Simulation summary

CaCu$_2$C$_2$ (calcium copper carbide) (Fddd); MACE-MPA-0 (machine-learned potential); lowest zone-center optical phonon frequency (negative if imaginary) 62.84 cm-1
Ga$_3$O$_3$N (R$\bar{3}$m); DFT-HSE06; HSE06 lattice thermal conductivity in the a direction at room temperature from the phonon BTE 14.28 W/m-K; HSE06 phonon thermal conductivity in the b direction at room temperature from Boltzmann transport theory 14.28 W/m-K; c-axis κ$_l$ at room temperature obtained by solving the BTE at the HSE06 level 14.49 W/m-K; Λ$_{50}$ at room temperature (phonon BTE, HSE06) 119.9 nm; isotropic average of κ$_l$ at room temperature in the absence of isotopic disorder (HSE06 Boltzmann transport calculation) 14.46 W/m-K; proportion of heat-carrying phonon scattering due to 4-phonon interactions at room temperature (Peierls-Boltzmann equation, HSE06 hybrid functional) 9.0 %
CuZn$_2$GaTe$_4$ (copper zinc gallium telluride) (I$\bar{4}$2m); r2SCAN+rVV10; distance to the convex hull 5 meV per atom; cohesive energy (E$_{coh}$) 2.99 eV atom⁻¹; theoretical density 5.85 g cm⁻³; spin-orbit-corrected formation energy per atom -0.413 eV atom⁻¹
TiNi$_2$Cu intermetallic (I4/mmm); DFT-r2SCAN; g(E$_F$) 0.43 per eV per atom
Ni8Ge2As (Immm); DFT-r2SCAN; bare conduction-electron plasma energy E$_p$ 3.42 eV; lowest principal unscreened plasma frequency 2.76 eV; lowest plasmon energy ħω_pl 18.39 eV; plasmonic quality factor −ε$_1$/ε$_2$ at 633 nm 0.48; solar absorptance at zero transmittance 38 %; luminous transmittance T$_{lum}$ for a 10 nm thin film 31 %
IrCo$_3$Ni intermetallic (R3m); DFT-r2SCAN; volume per atom 11.8 Å³/atom
La$_2$EuS$_4$ (lanthanum europium sulfide) (I$\bar{4}$2d), at 300 K; DFT-r2SCAN; phonon thermal conductivity in the a direction inside one 100 nm grain 1.4 W/m-K; lattice thermal conductivity along the b axis within a single 100 nm grain 1.4 W/m-K; c-axis lattice thermal conductivity of a single 100 nm grain 1.5 W/m-K
Hf$_2$SnN (hafnium tin nitride) (R$\bar{3}$m); HISS; lowest zone-center optical phonon frequency (negative if imaginary) 80.43 cm-1
ordered BaTe$_{0.5}$Se$_{0.5}$ (Pmmn), n-type carriers; r2SCAN + SOC; peak thermoelectric power factor per relaxation time at room temperature 10 ×10¹⁰ W/(m K² s); peak thermoelectric power factor per relaxation time at 600 K 29 ×10¹⁰ W/(m K² s); peak thermoelectric power factor per relaxation time at 900 K 51 ×10¹⁰ W/(m K² s)
Ge$_2$Si (I4$_1$/amd), -1% biaxial strain in the (110) plane; Tersoff (force field); volume per atom 21.4 Å³/atom
AsPO$_5$ (C2/c); DFT-r2SCAN; hole effective mass at 9° from [101] 2.2 m₀; hole effective mass at 8° from [10$\bar{1}$] 5.0 m₀; hole effective mass along [010] 7.2 m₀
Cu$_3$Ag$_2$Au$_2$ intermetallic (C2/m); DFT-r2SCAN; bare conduction-electron plasma energy E$_p$ 7.88 eV; lowest principal unscreened plasma frequency 7.64 eV; plasmonic quality factor −ε$_1$/ε$_2$ at 633 nm 2.0; solar absorptance at zero transmittance 20 %; luminous transmittance T$_{lum}$ for a 10 nm thin film 46 %; hyperbolic bandwidth 0.00 eV